| Formula | Space group | System | Theory | Result |
|---|---|---|---|---|
| FeRu2Ir6 | C2/m, monoclinic | 99Ru Mössbauer effect | r2SCAN meta-GGA | Ru IS vs. Ru metal -0.14 mm/s; eQV_zz(Ru) 0.12 mm/s; principal EFG component Vzz at the Ru site 1.58 ×10²¹ V/m²; asymmetry parameter of the electric field gradient at Ru 0.96 |
| NbVAl | Imma, orthorhombic | - | r2SCAN meta-GGA | mean atomic volume 16 Å³ per atom |
| Mg2Cd3HgS6 | P3m1, trigonal | - | HSE06 hybrid DFT | computed lowest direct bandgap 1.903 eV |
| Ga4AlN5 | I-4, tetragonal | - | mTASK | hole effective mass (harmonic mean over directions) 0.455 mₑ |